formula & space group & functional & E$_{onset}$ (direct absorption, α = 1/μm) [eV] & theoretical absorption onset relative to the band gap [eV] & E$_{onset}$ (direct absorption, α = 10/μm) [eV] & direct optical absorption coefficient α at λ = 589 nm [per μm] & ideal solar cell efficiency for a 0.5 μm thick absorber with direct absorption only [%] \\
\hline
C$_{20}$H$_{10}$CoN$_{12}$ & P$\bar{1}$ & r2SCAN+rVV10 shifted to the HSE06 gap & 4.05 & 0.52 & 4.23 & 0.00 & 0.1 \\
TlInGeCl6 & P312, No. 149 & r2SCAN+rVV10 shifted to the HSE06 gap & 3.95 & 0.38 & 4.68 & 0.00 & 0.0 \\
YMnF5 & C2/c & r2SCAN+U shifted to the HSE06 gap & 6.80 & 1.29 & 7.94 & 0.00 & 0.0 \\
MgMnSi$_{4}$O$_{10}$ & P4/ncc & r2SCAN+U shifted to the HSE06 gap & 6.37 & 1.97 & 7.65 & 0.00 & 0.0 \\
C$_{10}$H$_{18}$N$_{2}$O$_{2}$ & P$\bar{1}$ & r2SCAN+rVV10 shifted to the HSE06 gap & 5.74 & 0.00 & 5.77 & 0.00 & 0.0 \\
C$_{8}$H$_{8}$N$_{2}$O$_{2}$ & P$\bar{1}$ & r2SCAN+rVV10 shifted to the HSE06 gap & 3.96 & 0.02 & 4.16 & 0.00 & 0.0 \\
SiP4H8 & P21/c & r2SCAN+rVV10 shifted to the HSE06 gap & 4.45 & 0.15 & 4.83 & 0.00 & 0.0 \\
Cs$_{2}$LiF$_{3}$ & C2/m & r2SCAN shifted to the HSE06 gap & 8.20 & 0.18 & 8.83 & 0.00 & 0.0 \\